DFT results

With hybrid DFT (HSE06), we obtain for Ti$_{3}$GeO$_{8}$ (space group Immm) a calculated smallest direct gap of 3.13 eV, a volumetric mass density of 4.74 g/cm^3 and a signed distance to the hull of all other phases (positive above) of 45 meV atom⁻¹.
Calculations on Gd$_{2}$Ni$_{3}$Si (space group P6$_{3}$/mmc) with DFT (r2SCAN) (remark: the magnetic order is undecided) yield a largest site-resolved magnetic moment of 7.07 Bohr magnetons, a μ_0M_s of 0.00 T, a Fermi-level spin polarization magnitude of 0.00 % and an energy gain of the FM state over the most stable alternative spin configuration of -3 meV per magnetic atom.
When Ar (fcc, Fm-3m) at ambient pressure is measured, a = 5.31 Å. Calculations on fcc Ar (pressure: 4 GPa) with r²SCAN+D3(BJ) (remark: doubtful) yield a lattice parameter a of 4.700 Å, a mean nearest-neighbour distance of 3.323 Å, a shortest bond length from Ar to its first coordination sphere of 3.323 Å, a maximum distance from Ar to its first-shell neighbors of 3.323 Å and a volume change of -30.09 %.
Calculations on Ag$_{2}$In (space group Cmcm) ((001) in-plane biaxial strain of +1.5%) with DFT-LDA yield an average DOS within approximately ±0.2 eV of the Fermi level of 0.272 states/eV per atom.
Calculations on Ni$_{3}$AlB (space group P6$_{3}$/mmc) with DFT (r2SCAN) yield an average Bader volume per Ni atom of 12.8 Å³, an average Bader volume per Al atom of 6.5 Å³ and an average Bader volume per B atom of 6.5 Å³.
With DFT (r2SCAN), we obtain for ordered CuGa$_{0.5}$Al$_{0.5}$O$_{2}$ (10$\bar{1}$0) (space group P$\bar{3}$m1) (top layer CuO$_{2}$, then GaAl) a surface energy per unit area of 0.97 J m⁻².
With DFT (r2SCAN), we obtain for Pt$_{3}$Cu$_{8}$ (space group C2/m) a Pt 5d orbital occupancy per atom of 9.3, a normalized first moment of the occupied Pt 5d projected density of states about E$_{F}$ of -3.24 eV, a Cu 3d orbital occupancy per atom of 9.8 and a normalized first moment of the occupied Cu 3d projected density of states about E$_{F}$ of -2.65 eV.
Calculations on amorphous SiAlZrO$_{x}$N$_{y}$ (Si:Al:Zr = 56:37:7, O:N = 94:6) with r²SCAN+rVV10 (remark: a learned potential made the glass) yield a harmonic specific heat at 500 K of 0.923 kJ/(kg K) and a harmonic specific heat at 600 K of 0.979 kJ/(kg K).
Calculations on CsCl-type CaPd (100) (space group Pm$\bar{3}$m) (top layer half a layer of Pd, then Ca) with DFT (r2SCAN) yield an E$_{vac}$ − E$_{F}$ of 4.01 eV.
With PBEsol+SOC, we obtain for UIrSi$_{2}$ (space group Immm) (remark: doubtful) an average DOS within approximately ±0.4 eV of the Fermi level of 1.373 states/eV per atom, a highest spin magnetic moment among all atomic sites of 1.277 Bohr magnetons and a largest magnitude of the atomic orbital moment μ$_{L}$ of 2.025 Bohr magnetons.
Calculations on HfNb$_{3}$Co$_{8}$ (space group R3m) with DFT (r2SCAN) yield a hafnium electric field gradient (V$_{zz}$) of 0.16 ×10²¹ V/m², an EFG asymmetry (Hf) of 0.00, an abs(C$_{Q}$) for Hf of 13.2 MHz and a highest ν$_{NQR}$(Hf) of 2.83 MHz.
With r²SCAN+rVV10, we obtain for ordered CoNiAs$_{0.25}$P$_{0.75}$ (space group I4mm) (remark: doubtful: the average over energy may be far from the value at the Fermi level itself, and can even change the other way) an average DOS within approximately ±0.4 eV of the Fermi level of 0.352 states/eV per atom.
With r²SCAN shifted to the HSE06 gap, we obtain for K$_{4}$HF$_{3}$ (space group Pm$\bar{3}$m) a RI (long-wavelength limit) of 1.45, a high-frequency relative permittivity of 2.09, an index of refraction at 589 nm of 1.46, a constringence of 48, a photon energy hν at the 1 per micron onset of direct absorption of 6.15 eV and a calculated absorption onset relative to the band gap of 0.68 eV.
With DFT (PBEsol), we obtain for Nb$_{2}$Co (space group Fmmm) a volume of 15.0 Å^3/atom.
Calculations on Li4CuO3 (space group Cc) with DFT (r2SCAN) yield an effective mass of holes at 5° to the bc-plane normal of 1.9 m₀, a hole effective mass along the b axis of 6.0 m₀ and an effective hole mass along a direction tilted 5° from the c axis of 20 m₀.
Calculations on Ti$_{2}$V$_{2}$GaS$_{8}$ (110) (space group Imm2) (d$_{slab}$ = 14.5 Å) with hybrid DFT (HSE06) (remark: doubtful) yield a surface EA of 5.24 eV.
With DFT (r2SCAN), we obtain for IrRh (space group P$\bar{6}$m2) a resistivity ρ at 300 K of 10.7 micro-ohm cm.
Calculations on YRu2SiC (space group Cmcm) with DFT (r2SCAN) yield a volume of 14.9 Å^3/atom.
Calculations on Se on Hg's site in HgBeSe2 (space group I-42d) with hybrid DFT (HSE06) (remark: further charges may be stable) yield a (2+/1+) CTL above the VBM of 0.05 eV, a (2+/1+) CTL below the CBM of 1.81 eV, a (1+/0) CTL above the VBM of 0.40 eV, a (1+/0) CTL below the CBM of 1.46 eV, a (0/2-) CTL above the VBM of 1.62 eV and a (0/2-) CTL below the CBM of 0.24 eV.
Calculations on the P4/mmm SrNb$_{4}$O$_{6}$(001)/R$\bar{3}$m KNdTe$_{2}$(10$\bar{1}$4) interface with r²SCAN+rVV10 (remark: this method failed a lab check: work of separation) yield an ideal work of separation of 0.748 J m⁻².
Calculations on NaScTi2O6 (space group Pmc21) with PBE0 yield a static relative permittivity of 53.7.
Calculations on Ni2PtF8 (space group C2/m) with r²SCAN+rVV10 (remark: not the ground state) yield a highest spin magnetic moment among all atomic sites of 1.740 Bohr magnetons.
Calculations on Pmn21 WTe2(001) on P-3m1 Nd2O2S(01-11) with r²SCAN+rVV10 yield a minimum distance across the interface d$_{min}$ of 3.09 Å and an interface dipole Δ of 0.01 eV.
With DFT (r2SCAN), we obtain for CeNp$_{3}$O$_{8}$ (space group Cmmm) an electron effective mass of 13.00 m₀.